Calculated properties

## MgBeTe$_{2}$ (I-42d, #122)
Boltzmann equation in r2SCAN results
anisotropy factor κ$_{lat}$(max)/κ$_{lat}$(min) at T = 300 K from the BTE with the r2SCAN meta-GGA: 1.14
lattice thermal conductivity along the least conductive direction at 300 K (BTE, r2SCAN): 14.62 W/m·K
r2SCAN average phonon linewidth-to-frequency ratio at 300 K: 0.5 %
directionally averaged lattice thermal conductivity κ$_{L}$ at 300 K from the r2SCAN phonon BTE: 16.03 W/m·K

## BaNpO$_{4}$ (Pbcm, #57)
Boltzmann equation in r2SCAN+rVV10 results
remark: without scattering by spins
anisotropy factor κ$_{lat}$(max)/κ$_{lat}$(min) at T = 300 K from the BTE with the r2SCAN meta-GGA: 1.63
lattice thermal conductivity along the least conductive direction at 300 K (BTE, r2SCAN): 2.64 W/m·K
r²SCAN+rVV10 κ$_{l}$,avg at T = 300 K: 3.69 W/m·K

## Bi2MnScO6 (C2/c)
Boltzmann equation in r2SCAN results
remark: without scattering by spins
anisotropy factor κ$_{lat}$(max)/κ$_{lat}$(min) at T = 300 K from the BTE with the r2SCAN meta-GGA: 1.35
lattice thermal conductivity along the least conductive direction at 300 K (BTE, r2SCAN): 1.92 W/m·K
directionally averaged lattice thermal conductivity κ$_{L}$ at 300 K from the r2SCAN phonon BTE: 2.30 W/m·K